Computed values

LuBi(BO3)2 (C2/m) was studied in r²SCAN, where its unit-cell volume equals 479.6 Å³ and its number of atoms in the cell equals 40.
MnF2 (Fm-3m) was studied in GGA-PBE, where its unit-cell volume equals 142.9 Å³ and its number of formula units Z equals 4.
Au<sub>2</sub>Ni<sub>3</sub>Sn<sub>2</sub> (Cm) was studied in PET-OMat-S (machine-learned potential), where its unit-cell volume equals 236.4 Å³ and its number of formula units Z equals 2.
Within MEAM (force field), L12 Pd<sub>3</sub>Fe is found to have a unit-cell volume of 56.91 Å³ and a number of formula units Z of 1.